DFT results

Crystal, Space group, Functional, Computed band gap [eV]
Li2Pu2Br7, P-1, hybrid DFT (HSE06), 0.69
ZrNbCN, P4/mmm, DFT (r2SCAN), 0.00